monoclinic Al14Cu3S24 (space group Cm, monoclinic) by r2SCAN -> stiffness coefficient c11 155 GPa, stiffness coefficient c12 62.5 GPa, stiffness coefficient c13 48.9 GPa, stiffness coefficient c22 159 GPa, stiffness coefficient c23 55.5 GPa, stiffness coefficient c33 162 GPa
HfFe6Sn6 (space group P6/mmm) by r2SCAN -> stiffness coefficient c11 220 GPa, stiffness coefficient c12 72.8 GPa, stiffness coefficient c13 51.6 GPa, stiffness coefficient c33 236 GPa, stiffness coefficient c44 47.6 GPa
triclinic Pb2SiO4 (space group P-1, triclinic) by r2SCAN -> stiffness coefficient c45 -6.6 GPa, stiffness coefficient c46 -1.2 GPa, stiffness coefficient c56 -0.3 GPa
AgCuZrS3 (space group Cmcm) by r2SCAN (remark: elastically unstable) -> stiffness coefficient c11 150 GPa, stiffness coefficient c12 38.9 GPa, stiffness coefficient c13 39.4 GPa, stiffness coefficient c22 81.2 GPa, stiffness coefficient c23 37.1 GPa, stiffness coefficient c33 147 GPa
KAg(NO3)2 (space group P21/c) by r2SCAN -> stiffness coefficient c11 43.5 GPa, stiffness coefficient c12 23.3 GPa, stiffness coefficient c13 22.6 GPa, stiffness coefficient c22 49.3 GPa, stiffness coefficient c23 17.7 GPa, stiffness coefficient c33 33.1 GPa
orthorhombic Ag2Sc7Te2 (space group Imm2, orthorhombic) by r2SCAN -> stiffness coefficient c11 94.5 GPa, stiffness coefficient c12 63.0 GPa, stiffness coefficient c13 55.1 GPa, stiffness coefficient c22 122 GPa, stiffness coefficient c23 47.5 GPa, stiffness coefficient c33 109 GPa
hexagonal Pt9Sc5Si7 (space group P-6, hexagonal) by r2SCAN -> stiffness coefficient c11 297 GPa, stiffness coefficient c12 125 GPa, stiffness coefficient c13 125 GPa, stiffness coefficient c33 253 GPa, stiffness coefficient c44 85.7 GPa
tetragonal PtSrN (space group P4_2/mmc, tetragonal) by r2SCAN -> stiffness coefficient c11 301 GPa, stiffness coefficient c12 72.5 GPa, stiffness coefficient c13 49.9 GPa, stiffness coefficient c33 123 GPa, stiffness coefficient c44 34.9 GPa, stiffness coefficient c66 27.1 GPa
triclinic RbSbSe2 (space group P-1, triclinic) by r2SCAN+rVV10 -> stiffness coefficient c45 0.8 GPa, stiffness coefficient c46 -0.4 GPa, stiffness coefficient c56 -0.4 GPa
orthorhombic Mo2CaO4 (space group Pmmn, orthorhombic) by r2SCAN+U -> stiffness coefficient c11 153 GPa, stiffness coefficient c12 70.1 GPa, stiffness coefficient c13 76.8 GPa, stiffness coefficient c22 217 GPa, stiffness coefficient c23 77.7 GPa, stiffness coefficient c33 177 GPa
monoclinic Ba2(ClO2)4·7H2O (space group C2/c, monoclinic) by r2SCAN+rVV10 -> stiffness coefficient c46 0.4 GPa
Fe4Ni7Rh (space group P-1) by r2SCAN -> stiffness coefficient c44 112 GPa, stiffness coefficient c55 52.0 GPa, stiffness coefficient c66 120 GPa, stiffness coefficient c14 17.4 GPa, stiffness coefficient c15 3.6 GPa, stiffness coefficient c16 -0.5 GPa